Simulation summary

monoclinic C₁₅H₁₀KNO₅ (#4) was studied in r2SCAN+rVV10 shifted to the HSE06 gap, where its onset of direct absorption at 1 per μm equals 2.97 eV, its calculated onset above band gap equals 0.04 eV, its onset of direct absorption at 10 per μm equals 3.38 eV, its direct absorption at 589 nm equals 0.00 per μm and its efficiency of an ideal solar cell 0.5 μm thick by direct absorption equals 4.7 %.
Within DFT-HSE06, cubic ScNi₄Ag (#216) (on the lattice of NdNi4Ag) is found to have a calculated band gap of 0.00 eV.
Within DFT-r2SCAN, cubic Al₂CrS₄ (#227) is found to have a permittivity at 633 nm (ε1) of 5.0 and a permittivity at 633 nm (ε2) of 0.04.
orthorhombic Cu₂SiS₃ (#36) was studied in DFT-r2SCAN (remark: signs depend on the cell's orientation), where its Pockels coefficient (r51) equals 1.24 pm/V, its Pockels coefficient (r33) equals -0.82 pm/V, its Pockels coefficient (r13) equals 0.67 pm/V, its Pockels coefficient (r42) equals 0.67 pm/V and its Pockels coefficient (r23) equals 0.04 pm/V.
monoclinic KSr(NH₂)₃ (#14) was studied in DFT-r2SCAN, where its energy above hull equals 0.0 meV/atom, its cohesive energy equals 3.38 eV/atom and its density equals 2.20 g/cm³.
hexagonal ScTaN₂ (#194) was studied in DFT-r2SCAN, where its shear strain at the peak stress equals 25 % and its ideal shear strength of the (001) planes along a equals 30.58 GPa.
Within DFT-r2SCAN, amorphous Al52Si27Mg13Ti8 oxide (remark: a learned potential made the glass) is found to have a formation energy of -3.043 eV/atom.
rhombohedral CaAg₉Sn₂ (#166) was studied in DFT-r2SCAN, where its absorption of a small sphere in water (400 to 700 nm) equals 22 μm²/μm³ and its absorption of a small sphere in water (700 to 1350 nm) equals 2.6 μm²/μm³.
Within r2SCAN+rVV10, the Bi(0001)/W5Si3-structured Mo₅Si₃(101) interface is found to have a work of separation of 1.79 J/m², a work of adhesion (at most twice the metal's surface energy) of 0.62 J/m², a contact angle of 0 degrees and a spacing of 1.84 Å.
Within DFT-r2SCAN, monoclinic FrHF₃ (#14) is found to have a nearest neighbours (H–F) of 1.06 Å, a nearest neighbours (F–F) of 1.51 Å and a nearest neighbours (Fr–F) of 3.04 Å.
A vacancy of Zn next to interstitial H in zinc-blende ZnS (F-43m) was studied in DFT-r2SCAN, where its binding energy (positive if they attract) (v_Zn(-2) + H_i(+1) → v_Zn–H_i(-1)) equals 2.19 eV.
Within DFT-HSE06, monoclinic AuGeTeO₆ (#15) is found to have a sizes of the largest moments within atomic spheres (Au) of 0.55 μB.
tetragonal Ca₃YPt₄ (#139) (-1.5% uniaxial strain along [001]) was studied in DFT-HSE06, where its density of states within about 0.2 eV of the Fermi level equals 0.273 states/eV per atom, its energy relative to the unstrained cell equals 1.150 meV/atom and its uniaxial stress, positive in tension equals -1.154 GPa.
Within DFT-r2SCAN, monoclinic Zr₂Au₄Zn₃ (#12) is found to have a reflectance (450 nm) of 52 %, a reflectance (550 nm) of 53 %, a reflectance (633 nm) of 56 % and a reflectance (650 nm) of 56 %.
S on O's site in P2O5 (Fdd2) (site 16b at 0.08 0.31 0.02) was studied in r2SCAN with HSE06 band edges (remark: further charges may be stable), where its unpaired electrons (charge +4) equals 0.00, its unpaired electrons (charge +2) equals 0.00, its unpaired electrons (charge +1) equals 1 and its unpaired electrons (charge 0) equals 0.00.
monoclinic TlCl₂Br (#8) was studied in rVV10, where its mean electron mass equals 0.36 electron masses.
ScPt on Ge(001) was studied in r2SCAN with HSE06 band edges (remark: this method failed its lab check), where its electron barrier equals 0.28 eV and its hole barrier equals 0.37 eV.
trigonal WMo₂S₆ (#156) was studied in r2SCAN + spin-orbit coupling (remark: The undoped crystal's own electrons and holes change the coefficient by 10 μV/K or more up to 10¹⁸ per cm³ at 900 K, and the second set's often at heavier doping and lower temperature too. Those values hang on the gap, and on giving electrons and holes the same relaxation time. r2SCAN usually makes a gap too narrow. HSE06 gives these bands a gap of 1.45 eV), where its undoped Seebeck coefficient (600 K) equals -145 μV/K and its undoped Seebeck coefficient (900 K) equals -70 μV/K.
Within DFT-r2SCAN, tetragonal Ca₅RhAg₄ (#123) is found to have a shear modulus of 19.6 GPa, a Young's modulus of 51.3 GPa, a Poisson ratio of 0.31, a density of 5.13 g/cm³, a hydrostatic bulk modulus of 45.2 GPa and a universal anisotropy index of 0.26.
monoclinic SrAgPb₂Cl₈ (#10) was studied in r2SCAN+rVV10, where its daylight through a 10 nm film equals 89 %, its width of hyperbolic range equals 0.90 eV and its mean interband ε2 from 800 to 2500 nm equals 0.74.
Within DFT-r2SCAN, rhombohedral Pb₃GeO₆ (#148) is found to have a static permittivity of 62.0.
Within the RPA on formation and cohesion (on r2SCAN's orbitals), monoclinic Ti₂NbC (#12) is found to have a cohesive energy by the RPA of 6.25 eV per atom.
Within r2SCAN+rVV10, Cu2ScSb2O4Se2 (I4/mmm) is found to have an interband ε2 (3 eV) of 6.6 and an interband ε2 (5 eV) of 7.0.
orthorhombic LaY₅In₆ (#71) was studied in DFT-r2SCAN, where its interband ε2 (3 eV) equals 11 and its interband ε2 (5 eV) equals 5.0.
orthorhombic Nb₃O₂Cl₅ (#58) was studied in DFT-r2SCAN, where its nearest neighbours (Nb–O) equals 2.01 Å and its nearest neighbours (Nb–Cl) equals 2.42 Å.
calcite-type vanadium(III) borate was studied in r2SCAN+U, where its bulk modulus equals 204 GPa.
AsTe (P-1) was studied in r2SCAN+rVV10, where its electrons per atom (filled shells, As 4s) equals 1.8, its band centre from the Fermi level (filled shells, As 4s) equals -11.11 eV, its electrons per atom (filled shells, As 4p) equals 3.1, its band centre from the Fermi level (filled shells, As 4p) equals -4.10 eV, its electrons per atom (filled shells, Te 5s) equals 1.9 and its band centre from the Fermi level (filled shells, Te 5s) equals -11.28 eV.
Within DFT-PBEsol, La2InTe (Imma) is found to have a density of 6.481 g/cm³, a mean distance to the nearest neighbour of 3.201 Å, a lattice constant a of 8.931 Å, a lattice constant b of 12.87 Å and a lattice constant c of 9.278 Å.
Within r2SCAN+rVV10, triclinic CsPdHBr₆ (#2) is found to have a nearest neighbours (H–Br) of 1.71 Å, a nearest neighbours (Pd–Br) of 2.48 Å and a nearest neighbours (Cs–Br) of 3.64 Å.
orthorhombic Cu₂CoSiS₄ (#31) was studied in r2SCAN shifted to the HSE06 gap, where its calculated onset above band gap equals 0.10 eV, its onset of direct absorption at 10 per μm equals 2.58 eV, its direct absorption at 589 nm equals 0.00 per μm and its efficiency of an ideal solar cell 0.5 μm thick by direct absorption equals 14.8 %.
monoclinic Cd₂As₃I (#15) was studied in r2SCAN + spin-orbit coupling (remark: The undoped crystal's own electrons and holes change the coefficient by 10 μV/K or more up to 10¹⁸ per cm³ at 900 K, and the second set's often at heavier doping and lower temperature too. Those values hang on the gap, and on giving electrons and holes the same relaxation time. r2SCAN usually makes a gap too narrow. HSE06 gives these bands a gap of 1.44 eV), where its undoped conductivity over relaxation time (600 K) equals 0.00013 ×10¹⁸ per Ω m s and its undoped conductivity over relaxation time (900 K) equals 0.010 ×10¹⁸ per Ω m s.
orthorhombic Mg₅S₃SeTe (#44) was studied in DFT-r2SCAN, where its lowest optical phonon at the zone centre (negative if imaginary) equals 50.37 cm⁻¹, its mean electronic relative permittivity equals 4.170 and its long-wavelength refractive index (mean over directions) equals 2.042.